At the r²SCAN level, orthorhombic HfNiBe (Cmcm, orthorhombic) shows a total magnetic moment of 0.00 μB/formula unit.